Crystal & Case & Functional & Formation energy of interstitial H⁺ at the valence-band top [eV] \\
\hline
zincblende InAs & interstitial H atom & r²SCAN, against HSE06's band edges & 1.14 \\